DFT results

| crystal | symmetry | system | theory | remark | conduction-band effective mass [m0] | measured |
|---|---|---|---|---|---|---|
| RbMnP<sub>2</sub>O<sub>7</sub> | No. 14 | - | r2SCAN+U | - | 1.60 | - |
| LiHfIrSn | No. 216 | - | AM05 | - | 6.30 | - |
| K<sub>4</sub>ICl<sub>7</sub> | No. 1 | - | PBEsol | doubtful | 1.04 | - |
| AgHgSe | No. 12 | - | r2SCAN+rVV10 | - | 0.31 | - |
| MgHg<sub>2</sub>ZnTe<sub>4</sub> | No. 25 | - | HSE12 | - | 0.09 | - |
| K<sub>3</sub>FeO<sub>4</sub> | No. 139 | - | PBEsol | doubtful | 2.74 | - |
| SrAm2(PO4)2 | R-3m | - | r²SCAN | - | 0.40 | - |
| Pb<sub>3</sub>Hg<sub>2</sub>ZnS<sub>6</sub> | No. 156 | - | r2SCAN+SOC | doubtful | 0.20 | - |
| C<sub>9</sub>H<sub>11</sub>NO<sub>5</sub> | No. 4 | - | r2SCAN+rVV10 | - | 10.00 | - |
| BaAl<sub>2</sub>Ga<sub>2</sub>O<sub>7</sub> | No. 176 | at 3 GPa | HSE06 | - | 0.38 | - |
| RbSrNbS<sub>4</sub> | No. 11 | - | r2SCAN+rVV10 | - | 1.40 | - |
| SnO | No. 31 | - | HSE06+D3(BJ) | - | 0.30 | - |
| C<sub>6</sub>H<sub>9</sub>N<sub>3</sub>S | No. 2 | - | r2SCAN+rVV10 | - | 3.50 | - |
| SrGeV2O8 | C2/c | - | r²SCAN | - | 3.70 | - |
| Li<sub>3</sub>AlGeO<sub>5</sub> | No. 33 | - | r²SCAN | - | 0.51 | - |
| Ba4BiCl5 | Immm | - | vdW-DF-C09 | doubtful | 0.38 | - |
| ZnP<sub>2</sub>N<sub>4</sub> | No. 148 | - | r²SCAN | - | 1.70 | - |
| C<sub>26</sub>H<sub>20</sub>O<sub>4</sub> | No. 2 | - | r2SCAN+rVV10 | - | 6.50 | - |
| hexagonal LiO | P63/mmc | - | PBEsol+D3(BJ) | - | 0.93 | - |
| Bi2Te3 | P-3m1 | - | r2SCAN+rVV10 | - | 0.17 | Bi2Te3 (tetradymite, R-3m): electron mass 0.58 m_e (density-of-states) |
| Ba<sub>2</sub>La<sub>3</sub>Ti<sub>3</sub>NbO<sub>15</sub> | No. 158 | - | r²SCAN | - | 3.60 | - |
| Al<sub>4</sub>GaN<sub>5</sub> | No. 82 | - | mBJ | - | 0.32 | - |
| TlSr2MnCl8 | P2/m | - | r2SCAN+U+rVV10 | - | 22.00 | - |
| Ba<sub>4</sub>AsPCl<sub>2</sub> | No. 10 | - | r2SCAN+rVV10 | - | 0.47 | - |
| K<sub>4</sub>PaTa<sub>3</sub>O<sub>12</sub> | No. 229 | - | r²SCAN | - | 0.79 | - |
| C<sub>24</sub>H<sub>14</sub>N<sub>2</sub> | No. 4 | - | r2SCAN+rVV10 | - | 8.20 | - |
| C<sub>12</sub>H<sub>12</sub>Dy<sub>2</sub>N<sub>2</sub>O<sub>16</sub> | No. 2 | - | r2SCAN+rVV10 | - | 8.60 | - |
| Sc3GaTe6 | Cmc21 | - | r2SCAN+rVV10 | - | 0.79 | - |
| tetragonal Sr2SmCu2NbO8 | #140 | - | r²SCAN | - | 1.10 | - |
| Li2ScAlS4 | Imma | - | r²SCAN | - | 0.81 | - |
| C<sub>17</sub>H<sub>11</sub>NO | No. 2 | - | r2SCAN+rVV10 | - | 3.20 | - |
| Pb3ZrTi2O9 | Cm | - | LAK | doubtful | 0.99 | - |